First-principles data

| compound | space group | case | method | remark | result |
|---|---|---|---|---|---|
| Cs2Ni(NO3)4 | P-1, No. 2 | (010)-oriented surface, top layer O (out of 3 O), then N, 2 O (out of 3 O) and O | r²SCAN+U | - | occupied surface-state energy relative to the VBM 0.42 eV; tensile surface stress τ averaged over in-plane directions 0.0 N/m |
| Al(IO3)3 | P6_3, No. 173 | (10-10)-oriented surface, top layer O, then O, I and O | r2SCAN | - | occupied surface-state energy relative to the VBM 0.76 eV; tensile surface stress τ averaged over in-plane directions 0.1 N/m |
| Ni9O10 | P-1, No. 2 | (1-11)-oriented surface, top layer O, then Ni, O, Ni, O and Ni | r²SCAN+U | - | occupied surface-state energy relative to the VBM 0.20 eV; tensile surface stress τ averaged over in-plane directions 1.8 N/m |
| BaZn(CN2)2 | Pbca | (010) surface, ending in N over Ba | r2SCAN | - | occupied surface-state energy relative to the VBM 0.31 eV; depth of empty surface states below the conduction band minimum 0.65 eV; tensile surface stress τ averaged over in-plane directions -0.8 N/m |
| BaP10 | Cmc2_1, No. 36 | (010)-oriented surface, top layer BaP, then 2 P | r2SCAN | - | occupied surface-state energy relative to the VBM 0.22 eV; tensile surface stress τ averaged over in-plane directions 0.1 N/m |
| cubic BN | - | (110)-oriented surface, top layer half a plane of BN, then BN | r2SCAN | - | occupied surface-state energy relative to the VBM 0.55 eV; depth of empty surface states below the conduction band minimum 1.22 eV; tensile surface stress τ averaged over in-plane directions 2.8 N/m |
| NaZn(SO4)F | C2/c, No. 15 | (110)-oriented surface, top layer O, then NaSO | r2SCAN | - | occupied surface-state energy relative to the VBM 0.61 eV; tensile surface stress τ averaged over in-plane directions 0.8 N/m |
| WO(SO4)2 | P2_1/c, No. 14 | (110)-oriented surface, top layer 2 O (out of 3 O), then O, O (out of 3 O) and OS | r²SCAN+rVV10 | - | occupied surface-state energy relative to the VBM 0.63 eV; tensile surface stress τ averaged over in-plane directions 0.0 N/m |
| BaMg(CO3)2 | R-3m, No. 166 | (01-12)-oriented surface, top layer O, then C, 2 O and BaMg | r2SCAN | - | occupied surface-state energy relative to the VBM 0.66 eV; tensile surface stress τ averaged over in-plane directions -0.2 N/m |
| Rb8ZrMo6O24 | C2/m, No. 12 | (010)-oriented surface, top layer 2 O, then Rb2O2 | r2SCAN | - | occupied surface-state energy relative to the VBM 0.30 eV; tensile surface stress τ averaged over in-plane directions -0.2 N/m |
| LiDyP4O12 | C2/c, No. 15 | (20-1)-oriented surface, top layer O, then O and P | r2SCAN | 4f levels left out | occupied surface-state energy relative to the VBM 1.52 eV; depth of empty surface states below the conduction band minimum 0.11 eV; tensile surface stress τ averaged over in-plane directions 0.5 N/m |
| CdZr4(PO4)6 | R-3, No. 148 | (10-11)-oriented surface, top layer O, then O, P, O, O and Zr | r2SCAN | - | occupied surface-state energy relative to the VBM 1.37 eV; tensile surface stress τ averaged over in-plane directions 0.7 N/m |